crystal & space group & method & result \\
\hline
LaRhZn4 & F-43m & r2SCAN meta-GGA & distance to the next valence band 1.44 eV \\
CoNi2 & C2/m & r2SCAN + SOC & orbital moments (spins along b, Co) 0.079 μB \\
HgCdOSe & Pca21 & r2SCAN meta-GGA & elastic constant (C11) 74.9 GPa; elastic constant (C12) 44.9 GPa; elastic constant (C13) 50.6 GPa; elastic constant (C22) 80.9 GPa; elastic constant (C23) 49.7 GPa; elastic constant (C33) 110 GPa \\
rhombohedral Li$_2$B$_2$ZrO$_6$ & #166 & HSE06 hybrid DFT & energy of formation -2.7 eV/atom \\